First-principles data

According to r²SCAN+rVV10, RuB$_{2}$(001)/PtSi(011), lattice match 2 has a work of separation of 2.86 J m⁻², a shortest nearest-neighbour distance across the interface of 2.08 angstrom and a contact potential V$_{c}$ of -1.51 eV.